Computed values

When YAu2Ga3 [No. 191] is calculated with PET-MAD-S 1.6 (machine-learned potential), the softest optical mode frequency at q = 0 (negative if unstable) is -39.71 1/cm. We ran DFT-PBEsol on KNa2LaI6 [No. 146] ((0001) in-plane biaxial strain of +0.5%) and found that its softest optical mode frequency at q = 0 (negative if unstable) is 26.89 1/cm, its mean clamped-ion dielectric constant is 3.535, its polarization-averaged long-wavelength refractive index is 1.880 and its optical birefringence (extraordinary minus ordinary) is 0.008. When BiInS3 [No. 36] is calculated with HSE06+D3(BJ), the softest optical mode frequency at q = 0 (negative if unstable) is 26.41 1/cm. We ran DFT-r2SCAN on CsAg2RhF6 [R-3] (+1.6% uniaxial strain along [11-20], other dimensions held) and found that its softest optical mode frequency at q = 0 (negative if unstable) is 39.07 1/cm, its mean clamped-ion dielectric constant is 2.881 and its polarization-averaged long-wavelength refractive index is 1.697. When NbWSSe3 [No. 156] ((0001) in-plane biaxial strain of -0.8%) is calculated with GFN1-xTB (tight binding) (remark: doubtful: it relaxed to a cell whose proportions differ from the given one's by over 8%), the softest optical mode frequency at q = 0 (negative if unstable) is 12.29 1/cm. We ran DFT-PBEsol on Nb3Co2Cu [No. 164] and found that its softest optical mode frequency at q = 0 (negative if unstable) is 113.5 1/cm. When TaSe2H [No. 160] (lattice fixed to that of TaS2H) is calculated with rVV10, the softest optical mode frequency at q = 0 (negative if unstable) is 158.2 1/cm. When La3ZnIn2 [No. 123] (+2.25% equibiaxial strain in (001), other strain components zero) is calculated with PET-MAD-S 1.6 (machine-learned potential), the softest optical mode frequency at q = 0 (negative if unstable) is 42.98 1/cm. When ZrNiSi [No. 12] is calculated with SevenNet-0 (machine-learned potential), the softest optical mode frequency at q = 0 (negative if unstable) is 106.0 1/cm. When Sc2RuPt [No. 123] (+3% equibiaxial strain in (100), other strain components zero) is calculated with DFT-PBEsol, the softest optical mode frequency at q = 0 (negative if unstable) is 111.8 1/cm. We ran AM05 on Na2H2Te [No. 15] and found that its softest optical mode frequency at q = 0 (negative if unstable) is 51.08 1/cm. When ScWN3 [R3c] is calculated with DFT-PBEsol, the softest optical mode frequency at q = 0 (negative if unstable) is 165.5 1/cm, the mean clamped-ion dielectric constant is 14.08 and the polarization-averaged long-wavelength refractive index is 3.752. We ran LDA+U on SrCoO6Br [No. 149] and found that its softest optical mode frequency at q = 0 (negative if unstable) is 133.7 1/cm, its mean clamped-ion dielectric constant is 4.829 and its polarization-averaged long-wavelength refractive index is 2.197. When CsCaP [No. 129] is calculated with optB88-vdW, the softest optical mode frequency at q = 0 (negative if unstable) is 54.06 1/cm. When SrScZn4 [No. 47] is calculated with DFT-HSE06, the softest optical mode frequency at q = 0 (negative if unstable) is 81.67 1/cm. We ran DFT-PBEsol on TaGaP [No. 129] (lattice fixed to that of TaSiP) and found that its softest optical mode frequency at q = 0 (negative if unstable) is 97.74 1/cm. When GaB3Sb2As2 [No. 8] (uniaxially strained by +2% along [010], zero transverse strain) is calculated with PET-OMAD-S (machine-learned potential), the softest optical mode frequency at q = 0 (negative if unstable) is 68.93 1/cm. When MgCd2Se3 [No. 36] ((001) in-plane biaxial strain of +2%) is calculated with WC, the softest optical mode frequency at q = 0 (negative if unstable) is 36.08 1/cm. We ran DFT-PBEsol on Ce4Mn4SiGe3 [No. 107] (at 10 GPa) and found that its softest optical mode frequency at q = 0 (negative if unstable) is 64.04 1/cm. When Ag3PS4 [No. 31] is calculated with DFT-PBEsol, the softest optical mode frequency at q = 0 (negative if unstable) is 30.18 1/cm. We ran DFT-PBEsol on Ba3GeO [Imma] and found that its softest optical mode frequency at q = 0 (negative if unstable) is 14.81 1/cm. We ran DFT-PBEsol on LuNbO4 [C2/m] and found that its softest optical mode frequency at q = 0 (negative if unstable) is 42.28 1/cm, its mean clamped-ion dielectric constant is 4.395 and its polarization-averaged long-wavelength refractive index is 2.096. We ran DFT-r2SCAN on MgHfO3 [R-3] and found that its softest optical mode frequency at q = 0 (negative if unstable) is 131.1 1/cm, its mean κ_lat (T = 300 K) is 9.364 W/(m K), its κ_ph(300 K) perpendicular to the c axis is 9.516 W/(m K) and its average lattice thermal conductivity of the isotopically pure crystal at room temperature is 9.424 W/(m K). We ran rVV10 on SiBiTe3 [No. 148] and found that its softest optical mode frequency at q = 0 (negative if unstable) is 27.95 1/cm. When LaPd4Zn [No. 65] ((100) in-plane biaxial strain of -1.5%) is calculated with DFT-PBEsol, the softest optical mode frequency at q = 0 (negative if unstable) is 58.45 1/cm. When V3Nb3Pt2 [No. 155] is calculated with SevenNet-0 (machine-learned potential), the softest optical mode frequency at q = 0 (negative if unstable) is 78.56 1/cm. When Mg2Hf2AsP3 [No. 6] (at 6 GPa) is calculated with MACE-MPA-0 (machine-learned potential), the softest optical mode frequency at q = 0 (negative if unstable) is 60.55 1/cm. We ran DFT-HSE06 on Ca2SnGeSe4 [No. 10] and found that its softest optical mode frequency at q = 0 (negative if unstable) is -52.63 1/cm. We ran PET-OMat-S+D3(BJ) (machine-learned potential) on In3AlAs4 [R3m] (+1.6% uniaxial strain along [11-20]) and found that its softest optical mode frequency at q = 0 (negative if unstable) is 34.07 1/cm. We ran DFT-PBEsol on Ru6ZnSi [No. 123] (lattice fixed to that of Fe6ZnSi) (remark: doubtful: it relaxed to a cell whose proportions differ from the given one's by over 8%) and found that its softest optical mode frequency at q = 0 (negative if unstable) is -110.9 1/cm. We ran DFT-r2SCAN on chalcopyrite AuInTe2 and found that its softest optical mode frequency at q = 0 (negative if unstable) is 15.77 1/cm. When SiO2 [No. 182] is calculated with DFT-HSE06, the softest optical mode frequency at q = 0 (negative if unstable) is 10.16 1/cm.